Calculated properties

HSE06 hybrid DFT predicts that PtO2 (P-3m1) has a calculated layer band gap of 3.47 eV.